SrAuZn₂Si (Imm2) by r2SCAN -> interband ε2 (0.5 eV) 25, interband ε2 (0.75 eV) 16, interband ε2 (1 eV) 14, interband ε2 (1.25 eV) 12, interband ε2 (1.5 eV) 19, interband ε2 (2 eV) 17
La₃RhPd₂ (Cmmm) by r2SCAN -> interband ε2 (3 eV) 10, interband ε2 (5 eV) 9.6
In₃Ga₈Al₃ (Immm) by r2SCAN -> interband ε2 (3 eV) 8.4, interband ε2 (5 eV) 1.6
ZrZn₁₁ (I4₁/amd) by r2SCAN -> interband ε2 (3 eV) 27, interband ε2 (5 eV) 5.1
ZrAsP (P4/nmm) by r2SCAN -> interband ε2 (3 eV) 16, interband ε2 (5 eV) 15
Rh₄In₃Al (P4/mmm) by r2SCAN -> interband ε2 (0.5 eV) 25, interband ε2 (0.75 eV) 35, interband ε2 (1 eV) 24, interband ε2 (1.25 eV) 20, interband ε2 (1.5 eV) 18, interband ε2 (2 eV) 14
Mg₃NbPd₄ (P4/mmm) by r2SCAN -> interband ε2 (0.5 eV) 69, interband ε2 (0.75 eV) 60, interband ε2 (1 eV) 40, interband ε2 (1.25 eV) 31, interband ε2 (1.5 eV) 22, interband ε2 (2 eV) 15
LaRu₂Al₃ (Cmcm) by r2SCAN -> interband ε2 (0.5 eV) 78, interband ε2 (0.75 eV) 57, interband ε2 (1 eV) 38, interband ε2 (1.25 eV) 28, interband ε2 (1.5 eV) 23, interband ε2 (2 eV) 13
SrIr₂Zn (R3̄m) by r2SCAN -> interband ε2 (3 eV) 9.8, interband ε2 (5 eV) 5.7
Ca₂Sb (P4/nmm) by r2SCAN+rVV10 -> interband ε2 (0.5 eV) 0.39, interband ε2 (0.75 eV) 1.3, interband ε2 (1 eV) 3.6, interband ε2 (1.25 eV) 6.2, interband ε2 (1.5 eV) 4.7, interband ε2 (2 eV) 5.3
SrPdBi (Pnma) by r2SCAN+rVV10 -> interband ε2 (0.5 eV) 26, interband ε2 (0.75 eV) 24, interband ε2 (1 eV) 19, interband ε2 (1.25 eV) 11, interband ε2 (1.5 eV) 6.8, interband ε2 (2 eV) 6.3
La₅Co₂B₆ (R3̄m) by r2SCAN -> interband ε2 (0.5 eV) 32, interband ε2 (0.75 eV) 24, interband ε2 (1 eV) 20, interband ε2 (1.25 eV) 21, interband ε2 (1.5 eV) 26, interband ε2 (2 eV) 30
Ba4Pd3Si (Pmm2) by r2SCAN -> interband ε2 (0.5 eV) 20, interband ε2 (0.75 eV) 18, interband ε2 (1 eV) 17, interband ε2 (1.25 eV) 16, interband ε2 (1.5 eV) 12, interband ε2 (2 eV) 13
LaRh₄In₆ (I4̄2m) by r2SCAN -> interband ε2 (0.5 eV) 101, interband ε2 (0.75 eV) 51, interband ε2 (1 eV) 35, interband ε2 (1.25 eV) 26, interband ε2 (1.5 eV) 22, interband ε2 (2 eV) 17
Co₂N (Cmmm) by r2SCAN -> interband ε2 (0.5 eV) 59, interband ε2 (0.75 eV) 50, interband ε2 (1 eV) 41, interband ε2 (1.25 eV) 41, interband ε2 (1.5 eV) 38, interband ε2 (2 eV) 29
Y4Ru7Ge6 (Im-3m) by r2SCAN -> interband ε2 (3 eV) 19, interband ε2 (5 eV) 11
Zr₂RhGe (Pmc2₁) by r2SCAN -> interband ε2 (0.5 eV) 68, interband ε2 (0.75 eV) 43, interband ε2 (1 eV) 31, interband ε2 (1.25 eV) 37, interband ε2 (1.5 eV) 34, interband ε2 (2 eV) 25
Cu₂GeS₃ (Imm2) by r2SCAN -> interband ε2 (3 eV) 5.0, interband ε2 (5 eV) 6.5
La₂Ag₃Ga (Pmm2) by r2SCAN -> interband ε2 (0.5 eV) 79, interband ε2 (0.75 eV) 54, interband ε2 (1 eV) 41, interband ε2 (1.25 eV) 25, interband ε2 (1.5 eV) 20, interband ε2 (2 eV) 15
MgCu₃Al₉ (C2/m) by r2SCAN -> interband ε2 (3 eV) 11, interband ε2 (5 eV) 3.9
Hf2PdCu3 (P4mm) by r2SCAN -> interband ε2 (3 eV) 14, interband ε2 (5 eV) 12
CaGa₆Al₂ (Immm) by r2SCAN -> interband ε2 (3 eV) 18, interband ε2 (5 eV) 4.1
Ti₂Mo (Pnma) by r2SCAN -> interband ε2 (3 eV) 24, interband ε2 (5 eV) 9.2
CaHgSn (P6₃/mmc) by r2SCAN -> interband ε2 (3 eV) 12, interband ε2 (5 eV) 5.2
Ti₂PtGa₂ (P4/mbm) by r2SCAN -> interband ε2 (0.5 eV) 29, interband ε2 (0.75 eV) 32, interband ε2 (1 eV) 29, interband ε2 (1.25 eV) 28, interband ε2 (1.5 eV) 27, interband ε2 (2 eV) 24
Ca₃Pa₂ZrN₆ (C2/m) by r2SCAN -> interband ε2 (3 eV) 3.8, interband ε2 (5 eV) 5.9
ScHf₂NiIr₂Al₃ (Amm2) by r2SCAN -> interband ε2 (0.5 eV) 71, interband ε2 (0.75 eV) 36, interband ε2 (1 eV) 18, interband ε2 (1.25 eV) 24, interband ε2 (1.5 eV) 29, interband ε2 (2 eV) 17
NbNiCuZn (F4̄3m) by r2SCAN -> interband ε2 (3 eV) 15, interband ε2 (5 eV) 11
HfNbB₄ (Immm) by r2SCAN -> interband ε2 (3 eV) 13, interband ε2 (5 eV) 9.4
AuCu3-type PuPt₃ by r2SCAN -> interband ε2 (3 eV) 28, interband ε2 (5 eV) 12
LaTaNbRu₂ (I4̄m2) by r2SCAN -> interband ε2 (3 eV) 21, interband ε2 (5 eV) 14
Zr₃NiRhCuAl₃ (P6̄) by r2SCAN -> interband ε2 (3 eV) 16, interband ε2 (5 eV) 10